HSE06 gives K$_2$Ag$_4$S$_3$ (C2/m) a volume of the conventional unit cell of 841.3 Å³ and a number of atoms in the cell of 36.
HSE06 gives La$_2$YScO$_6$ (P-6m2) a volume of the conventional unit cell (Z = 1) of 195.1 Å³ and a volume per atom of 19.51 Å³.
MACE-MPA-0 (machine-learned potential) predicts that SnSi2O6 (C2) has a volume of the conventional unit cell (18 atoms) of 268.1 Å³.
GFN1-xTB (tight binding) gives 2H-WSe$_2$ a volume of the conventional unit cell of 113.1 Å³, a number of atoms in the cell of 6 and a volume per atom of 18.85 Å³.
PET-OMat-S (machine-learned potential) gives CdZn$_3$Se$_3$Te (Pmm2) a volume of the conventional unit cell of 212.7 Å³, a number of formula units Z of 1 and a volume per atom of 26.59 Å³.
PET-OMat-S (machine-learned potential) predicts that ReRh2 (Immm) has a volume of the conventional unit cell (6 atoms) of 85.41 Å³.
r²SCAN gives In$_3$Ga$_2$AlN$_6$ (Cm) a volume of the conventional unit cell of 317.0 Å³ and a number of formula units Z of 2.
LDA predicts that ScTaO4 (Cmc21) has a volume of the conventional unit cell (24 atoms) of 292.7 Å³ and a volume per atom of 12.20 Å³.
HSE06+D3 gives NaLiCdSnS$_4$ (Pc) a volume of the conventional unit cell (16 atoms) of 377.4 Å³.
PET-OMat-S (machine-learned potential) predicts that CuAu-ordered InGaSb$_2$ (P-4m2) has a volume of the conventional unit cell of 132.9 Å³ and a number of formula units Z of 1.
r²SCAN gives MgPd$_2$Al$_3$ (P6/mmm) a volume of the conventional unit cell of 302.2 Å³ and a number of atoms in the cell of 18.
PBEsol gives Li$_2$Ba$_2$SbBi (P-6m2) a volume of the conventional unit cell of 188.5 Å³, a number of atoms in the cell of 6 and a volume per atom of 31.41 Å³.
PBEsol predicts that MoPt2-type VPt2 (Immm) has a volume of the conventional unit cell (6 atoms) of 84.79 Å³.
PBEsol gives TaWMo$_2$ (Fm-3m) a volume of the conventional unit cell (16 atoms) of 254.0 Å³.
PET-OMat-S (machine-learned potential) gives GeS (R3m) a volume of the conventional unit cell (hexagonal axes, 6 atoms) of 126.8 Å³.
MACE-MPA-0 (machine-learned potential) gives InGaO$_3$ (R3c) a volume of the conventional unit cell (hexagonal axes) of 342.9 Å³ and a number of atoms in the cell of 30.
r²SCAN+rVV10 gives GeTe2 (I-42d) a volume of the conventional unit cell (12 atoms) of 406.1 Å³ and a volume per atom of 33.84 Å³.
r²SCAN predicts that KBeP3O9 (P212121) has a volume of the conventional unit cell of 775.0 Å³, a number of formula units Z of 4 and a volume per atom of 13.84 Å³.
r²SCAN gives NaBi$_3$ (Pm-3m) a volume of the conventional unit cell (Z = 1) of 120.1 Å³ and a volume per atom of 30.02 Å³.
r²SCAN predicts that Sr$_2$NiAuAl$_4$ (Amm2) has a volume of the conventional unit cell (Z = 2) of 353.2 Å³.
rev-vdW-DF2 predicts that ZrTiTe6 (Pm) has a volume of the conventional unit cell of 232.7 Å³ and a number of formula units Z of 1.
r²SCAN predicts that Zr3NbC2N2 (R-3m) has a volume of the conventional unit cell (hexagonal axes) of 290.4 Å³ and a number of formula units Z of 3.
PET-OMat-S (machine-learned potential) gives NaAlSi (P4/nmm) a volume of the conventional unit cell (6 atoms) of 125.9 Å³.
MACE-MPA-0 (machine-learned potential) gives IrAl3 (Pm-3m) a volume of the conventional unit cell (4 atoms) of 57.43 Å³.
r²SCAN+rVV10 gives Pt$_{23}$Ag$_8$Ge$_5$ (C2) a volume of the conventional unit cell of 1115 Å³ and a number of atoms in the cell of 72.
r²SCAN gives BaNi$_2$Si$_2$O$_7$ (I4/mmm) (remark: not the ground state) a volume of the conventional unit cell of 237.9 Å³, a number of formula units Z of 2 and a volume per atom of 9.912 Å³.
r²SCAN predicts that Na$_2$PSeS$_2$ (C2/m) has a volume of the conventional unit cell of 565.4 Å³, a number of formula units Z of 4 and a volume per atom of 23.56 Å³.
r²SCAN gives BeMn$_4$S$_5$ (P3m1) a volume of the conventional unit cell (10 atoms) of 198.6 Å³.
MACE-MPA-0 (machine-learned potential) gives ε-Ag$_3$Sn a volume of the conventional unit cell (Z = 2) of 155.8 Å³ and a volume per atom of 19.48 Å³.
r²SCAN+rVV10 gives K$_2$(H$_2$SO$_4$)(HSO$_4$)$_2$ (Fdd2) a volume of the conventional unit cell of 2271 Å³ and a number of atoms in the cell of 168.
HSE06 gives SrTeO$_4$ (P2/c) a volume of the conventional unit cell (Z = 2) of 175.3 Å³.
GFN1-xTB (tight binding) gives ordered Sn$_{0.4}$Si$_{0.6}$ (Cm) a volume of the conventional unit cell (20 atoms) of 516.1 Å³.